Calculated properties

Formula; Space group; Case; Theory; Remark; Result
tetragonal Ag(XeF₂)₂(PF₆); I4/mcm, tetragonal; electrons as charge carriers; HSE06+SOC; -; "Seebeck coefficient at 900 K and a carrier concentration of 1e+18 cm⁻³ -737 uV/K; Seebeck coefficient at 900 K and a carrier concentration of 1e+19 cm⁻³ -539 uV/K; Seebeck coefficient at 900 K and a carrier concentration of 1e+20 cm⁻³ -342 uV/K; Seebeck coefficient at 900 K and a carrier concentration of 1e+21 cm⁻³ -156 uV/K"
tetragonal Sr₂BiGaO₆; I4/m, tetragonal; hole carriers; r²SCAN+SOC; The undoped crystal's own electrons and holes change the coefficient by 10 μV/K or more up to 10¹⁹ per cm³ at 900 K, and the second set's often at heavier doping and lower temperature too. Those values hang on the gap, and on giving electrons and holes the same relaxation time. r2SCAN usually makes a gap too narrow. HSE06 gives these bands a gap of 1.80 eV; "Seebeck coefficient at 900 K and a carrier concentration of 1e+18 cm⁻³ 109 uV/K; Seebeck coefficient at 900 K and a carrier concentration of 1e+19 cm⁻³ 629 uV/K; Seebeck coefficient at 900 K and a carrier concentration of 1e+20 cm⁻³ 448 uV/K; Seebeck coefficient at 900 K and a carrier concentration of 1e+21 cm⁻³ 251 uV/K"
tetragonal AgAlGeSe₄; I4̄, tetragonal; hole carriers; HSE06+SOC; -; "Seebeck coefficient at 900 K and a carrier concentration of 1e+18 cm⁻³ 802 uV/K; Seebeck coefficient at 900 K and a carrier concentration of 1e+19 cm⁻³ 603 uV/K; Seebeck coefficient at 900 K and a carrier concentration of 1e+20 cm⁻³ 405 uV/K; Seebeck coefficient at 900 K and a carrier concentration of 1e+21 cm⁻³ 207 uV/K"
monoclinic AgGa(SO₄)₂; C2/m, monoclinic; electrons as charge carriers; HSE06+SOC; -; "Seebeck coefficient at 900 K and a carrier concentration of 1e+18 cm⁻³ -544 uV/K; Seebeck coefficient at 900 K and a carrier concentration of 1e+19 cm⁻³ -347 uV/K; Seebeck coefficient at 900 K and a carrier concentration of 1e+20 cm⁻³ -164 uV/K"
rhombohedral ordered Zr₀.₇₅Ti₀.₂₅S₂; R3̄m, rhombohedral; hole carriers; HSE06+SOC; -; "Seebeck coefficient at 900 K and a carrier concentration of 1e+18 cm⁻³ 719 uV/K; Seebeck coefficient at 900 K and a carrier concentration of 1e+19 cm⁻³ 530 uV/K; Seebeck coefficient at 900 K and a carrier concentration of 1e+20 cm⁻³ 333 uV/K; Seebeck coefficient at 900 K and a carrier concentration of 1e+21 cm⁻³ 145 uV/K"
hexagonal Ta₃AlC₂; P6₃/mmc, hexagonal; hole carriers; HSE06+SOC; -; "Seebeck coefficient at 900 K and a carrier concentration of 1e+18 cm⁻³ -16 uV/K; Seebeck coefficient at 900 K and a carrier concentration of 1e+19 cm⁻³ -15 uV/K; Seebeck coefficient at 900 K and a carrier concentration of 1e+20 cm⁻³ 4 uV/K; Seebeck coefficient at 900 K and a carrier concentration of 1e+21 cm⁻³ 77 uV/K"
triclinic C₅H₅N₂NaO₄; P1̄, triclinic; electrons as charge carriers; HSE06+SOC; The electrons are so heavy that they may hop rather than move in bands, which the calculation assumes; "Seebeck coefficient at 900 K and a carrier concentration of 1e+18 cm⁻³ -791 uV/K; Seebeck coefficient at 900 K and a carrier concentration of 1e+19 cm⁻³ -592 uV/K; Seebeck coefficient at 900 K and a carrier concentration of 1e+20 cm⁻³ -393 uV/K; Seebeck coefficient at 900 K and a carrier concentration of 1e+21 cm⁻³ -190 uV/K"
cubic NiHg₄; Im3̄m, cubic; hole carriers; r²SCAN+SOC; The undoped crystal's own electrons and holes change the coefficient by 10 μV/K or more up to 10²¹ per cm³ at 300 K, up to 10²¹ at 600 K and up to 10²¹ at 900 K, and the second set's often at heavier doping and lower temperature too. Those values hang on the overlap, and on giving electrons and holes the same relaxation time; "Seebeck coefficient at 900 K and a carrier concentration of 1e+18 cm⁻³ 5 uV/K; Seebeck coefficient at 900 K and a carrier concentration of 1e+19 cm⁻³ 5 uV/K; Seebeck coefficient at 900 K and a carrier concentration of 1e+20 cm⁻³ 5 uV/K; Seebeck coefficient at 900 K and a carrier concentration of 1e+21 cm⁻³ 4 uV/K"
CuTaO3; R-3; holes; r²SCAN+SOC; "The undoped crystal's own electrons and holes change the coefficient by 10 μV/K or more up to 10¹⁸ per cm³ at 900 K, and the second set's often at heavier doping and lower temperature too. Those values hang on the gap, and on giving electrons and holes the same relaxation time. r2SCAN usually makes a gap too narrow. HSE06 gives these bands a gap of 2.93 eV; The holes are so heavy that they may hop rather than move in bands, which the calculation assumes"; "Seebeck coefficient at 900 K and a carrier concentration of 1e+18 cm⁻³ 594 uV/K; Seebeck coefficient at 900 K and a carrier concentration of 1e+19 cm⁻³ 728 uV/K; Seebeck coefficient at 900 K and a carrier concentration of 1e+20 cm⁻³ 533 uV/K; Seebeck coefficient at 900 K and a carrier concentration of 1e+21 cm⁻³ 334 uV/K"
orthorhombic La₆BO₆N₃; Cmcm, orthorhombic; electrons as charge carriers; r²SCAN+SOC; -; "Seebeck coefficient at 900 K and a carrier concentration of 1e+18 cm⁻³ -590 uV/K; Seebeck coefficient at 900 K and a carrier concentration of 1e+19 cm⁻³ -393 uV/K; Seebeck coefficient at 900 K and a carrier concentration of 1e+20 cm⁻³ -198 uV/K"
LaTaO4; Cmc21; holes; HSE06+SOC; -; "Seebeck coefficient at 900 K and a carrier concentration of 1e+18 cm⁻³ 840 uV/K; Seebeck coefficient at 900 K and a carrier concentration of 1e+19 cm⁻³ 642 uV/K; Seebeck coefficient at 900 K and a carrier concentration of 1e+20 cm⁻³ 444 uV/K; Seebeck coefficient at 900 K and a carrier concentration of 1e+21 cm⁻³ 247 uV/K"
orthorhombic cesium telluride; Pnma, orthorhombic; hole carriers; HSE06+SOC; -; "Seebeck coefficient at 900 K and a carrier concentration of 1e+18 cm⁻³ 753 uV/K; Seebeck coefficient at 900 K and a carrier concentration of 1e+19 cm⁻³ 555 uV/K; Seebeck coefficient at 900 K and a carrier concentration of 1e+20 cm⁻³ 358 uV/K; Seebeck coefficient at 900 K and a carrier concentration of 1e+21 cm⁻³ 168 uV/K"